First-principles data

r2SCAN meta-GGA gives chalcopyrite CuGaS2 a cell volume V (Z = 4) of 297.4 Å³. r2SCAN meta-GGA gives LiTaWO6 (P42nm) a unit cell volume of 201.2 Å³, a number of formula units Z of 2 and a volume per atom of 11.18 Å³.